Simulation summary

r2SCAN gives CsCl-type cesium iodide (Pm3̄m, No. 221) a conventional cell volume (Z = 1) of 98.36 Å³ and a volume per atom of 49.18 Å³.